DFT results

| formula | space group | case | theory | result |
|---|---|---|---|---|
| Au(SeO₃)Cl | P1̄ | S_Cl, Wyck. 2i, x/a = 0.27, y/b = 0.2, z/c = 0.43 | r²SCAN+rVV10 with HSE06 band edges | no-phonon line energy for hole trapping by the defect in charge state -1 2.41 eV; reorganization energy for hole capture by the q = -1 defect 0.41 eV; mean phonon energy ħω for hole capture at q = -1 35 meV; lower bound on the electron–phonon coupling strength (Huang–Rhys S) for hole capture at defect charge -1 11.6; classical barrier height Eb for nonradiative h⁺ capture at q = -1 2.43 eV; PL peak position for radiative hole capture by the -1 charge state 2.00 eV |
| brownmillerite Sr₂ScGaO₅ | - | Eu_Sr | r²SCAN with HSE06 band edges | no-phonon line energy for hole trapping by the defect in charge state 0 2.54 eV; reorganization energy for hole capture by the q = 0 defect 0.84 eV; mean phonon energy ħω for hole capture at q = 0 48 meV; lower bound on the electron–phonon coupling strength (Huang–Rhys S) for hole capture at defect charge 0 17.4; classical barrier height Eb for nonradiative h⁺ capture at q = 0 0.86 eV; PL peak position for radiative hole capture by the 0 charge state 1.70 eV |